Calculated properties

Task: estimate the r²SCAN result for orthorhombic CaYNi2Ge4 (#38).
Answer: absorption of a small sphere in water (400 to 700 nm) 16 μm²/μm³ and absorption of a small sphere in water (700 to 1350 nm) 8.7 μm²/μm³

Task: estimate the PBEsol+DMFT at 600 K with a fixed double counting, paramagnetic result for triclinic Co2Sn13 (#2).
Answer: paramagnet's gap by DMFT 0.0 eV, mass enhancement by DMFT 1.09, electronic heat capacity coefficient γ by DMFT, per formula unit 14.8 mJ/(mol K²), largest instantaneous local moment along one axis by DMFT 1.34 μB and paramagnet's largest lasting local moment along one axis by DMFT 0.07 μB

Q: What does r²SCAN give for Ba4Y2Cu6NiO15 (Cmmm)?
A: The bulk modulus is 120 GPa.

Task: estimate the r2SCAN+rVV10 result for monoclinic Sb4Se3S3 (#11).
Answer: formation energy -0.3 eV/atom

Q: What does r²SCAN give for the inner-shell 3d electrons of Cs atoms in rhombohedral Cs2Zr(IO3)6 (#148) (reference: caesium, in space group 229)?
A: The binding energy from the valence band top is 722.08 eV, the binding energy shift is -4.52 eV, the initial state part of the shift is -5.91 eV and the screening part of the shift is 1.39 eV.

Q: What does r²SCAN give for orthorhombic LaAmS3 (#62)?
A: The magnetisation is 0.58 T and the spin polarisation at Fermi level is 100 %.

Q: What does r²SCAN give for CuF3 (Im-3)?
A: The mean Bader basin volume (Cu) is 6.9 Å³ and the mean Bader basin volume (F) is 13.1 Å³.

Q: What does r²SCAN give for trigonal Hf2Ni12Si7 (#147)?
A: The elastic constant (C15) is -0.7 GPa.

Task: estimate the r²SCAN result for cubic HfNiRuGa (#216).
Answer: mean Bader charge (Hf) 1.58 e, mean Bader charge (Ni) -0.53 e, mean Bader charge (Ru) -1.20 e and mean Bader charge (Ga) 0.15 e

Task: estimate the r2SCAN + spin-orbit coupling result for Ag2CdGeTe2Se2 (C2) (remark: The undoped crystal's own electrons and holes change the coefficient by 10 μV/K or more up to 10¹⁹ per cm³ at 600 K and up to 10²⁰ at 900 K, and the second set's often at heavier doping and lower temperature too. Those values, of which some even have their sign reversed, hang on the gap, and on giving electrons and holes the same relaxation time. r2SCAN usually makes a gap too narrow. HSE06 gives these bands a gap of 0.67 eV).
Answer: undoped carriers of each sign (300 K) 2.4e+16 per cm³, undoped carriers of each sign (600 K) 9.2e+17 per cm³ and undoped carriers of each sign (900 K) 5e+18 per cm³

Q: What does PET-OMAD-S+D3(BJ) (machine-learned potential) give for cubic Cs2TlRhCl6 (#225)?
A: The longitudinal speed of sound in a polycrystal is 3.069 km/s, the transverse speed of sound in a polycrystal is 1.628 km/s and the elastic Debye temperature is 178.9 K.

Task: estimate the r²SCAN result for tetragonal ScHf2Sb (110) (#82).
Answer: work function 3.2 eV

Task: estimate the r2SCAN+rVV10 result for trigonal NiTiB6N6F6 (#147).
Answer: volume 10 Å³/atom

Task: estimate the r2SCAN with HSE06 band edges result for Te vacancy in Sc6TeO12 (R-3) (remark: further charges may be stable).
Answer: unpaired electrons (charge -2) 0.00, unpaired electrons (charge -5) 1 and unpaired electrons (charge -6) 0.00

Q: What does r²SCAN give for tetragonal Sr6InAl (#139)?
A: The nearest neighbours (Sr–Al) is 3.48 Å, the nearest neighbours (Sr–In) is 3.48 Å and the nearest neighbours (Sr–Sr) is 3.86 Å.

Task: estimate the GGA-PBEsol result for Cr2(SO4)3 (R-3).
Answer: spin moment of Cr 2.33 μB

Q: What does r²SCAN give for monoclinic Ca8RuAg2 (#8)?
A: The field gradient Vzz (Ru) is -2.54 ×10²¹ V/m², the field gradient's asymmetry (Ru) is 0.36, the quadrupole coupling size (Ru) is 28.2 MHz, the highest NQR line (Ru) is 8.26 MHz, the field gradient Vzz (Ag) is -5.68 ×10²¹ V/m² and the field gradient's asymmetry (Ag) is 0.91.

Task: estimate the r²SCAN result for trigonal K3Y(AsO4)2 (#164).
Answer: field gradient Vzz (Y) 0.32 ×10²¹ V/m², field gradient's asymmetry (Y) 0.00, field gradient Vzz (As) -9.08 ×10²¹ V/m², field gradient's asymmetry (As) 0.00, quadrupole coupling size (As) 68.3 MHz and highest NQR line (As) 34.2 MHz

Q: What does r²SCAN give for hexagonal Mg14ZrCu (#187)?
A: The electrons per atom (filled shells, Zr 4d) is 4.1, the band centre from the Fermi level (filled shells, Zr 4d) is -1.01 eV, the electrons per atom (filled shells, Cu 3d) is 9.9 and the band centre from the Fermi level (filled shells, Cu 3d) is -2.76 eV.

Task: estimate the r2SCAN+rVV10 result for amorphous Al0.6Si0.21Ge0.1Y0.09O1.655 (remark: a learned potential made the glass).
Answer: density 3.378 g/cm³, Young's modulus 121.982 GPa, mean coordination of the cations 4.617, mean bond length 1.838 Å and formation energy -3.044 eV/atom

Q: What does r²SCAN give for La3Ag2Sn4 (C2/m)?
A: The interband ε2 (3 eV) is 14 and the interband ε2 (5 eV) is 8.2.

Task: estimate the GGA-PBEsol result for a neutral hafnium-on-rhodium antisite defect in rhombohedral Hf2Ti3Rh (#166) (24-atom supercell, referenced to the pure elements).
Answer: formation energy 3.5 eV

Task: estimate the r²SCAN result for rhombohedral ErBe3P3 (#148).
Answer: distance to the next valence band 0.00 eV

Q: What does r²SCAN give for VMo2NiP4 (P-3m1)?
A: The electrons per atom (filled shells, P 3p) is 3.6 and the band centre from the Fermi level (filled shells, P 3p) is -4.66 eV.

Q: What does r²SCAN give for orthorhombic Yb2Ni3B6 (#65)?
A: The log moment slope with log volume is -0.39 and the hydrostatic bulk modulus is 187 GPa.

Q: What does r²SCAN give for tetragonal Ca2NiCu3Ge4 (#115)?
A: The permittivity at 633 nm (ε1) is -10 and the permittivity at 633 nm (ε2) is 9.2.

Task: estimate the r2SCAN+U and HSE06 result for monoclinic FeCr2SeS3 (#8).
Answer: elastic constant (C11) 106 GPa, elastic constant (C12) 34.6 GPa, elastic constant (C13) 50.8 GPa, elastic constant (C22) 157 GPa, elastic constant (C23) 50.5 GPa and elastic constant (C33) 125 GPa

Q: What does GGA-PBEsol give for tetragonal LaTiGe (#129)?
A: The density of states within about 0.4 eV of the Fermi level is 1.235 states/eV per atom, the spin polarisation near the Fermi level is -1.37 % and the largest spin moment on one atom is 0.113 μB.

Q: What does r2SCAN+U give for CaTiSn(PO4)3 (R3c)?
A: The electrons per atom (filled shells, P 3p) is 1.0, the band centre from the valence band top (filled shells, P 3p) is -7.65 eV, the electrons per atom (filled shells, O 2p) is 5.0 and the band centre from the valence band top (filled shells, O 2p) is -5.37 eV.

Task: estimate the r²SCAN result for orthorhombic LiVO2(TeO3) (#19).
Answer: powder d 2.45 pm/V, largest d with pump and harmonic polarised alike 3.35 pm/V and Miller ratio 0.063 pm/V

Q: What does HSE06 + spin-orbit coupling give for rhombohedral ScInS2 (#160)?
A: The undoped Seebeck coefficient (a, 600 K) is -306 μV/K, the undoped Seebeck coefficient (a, 900 K) is -201 μV/K, the undoped Seebeck coefficient (c, 600 K) is 494 μV/K and the undoped Seebeck coefficient (c, 900 K) is 401 μV/K.

Task: estimate the r2SCAN+rVV10 with HSE06 band edges result for P63mc AlN(11-20) on P41212 SiO2(101), fit 2.
Answer: valence offset (film less substrate) 2.27 eV and conduction offset (film less substrate) 0.362 eV